First-principles data

## Co4SiGe in Pmc21, No. 26
r2SCAN results
remark: doubtful
volume per atom: 11 Å3/atom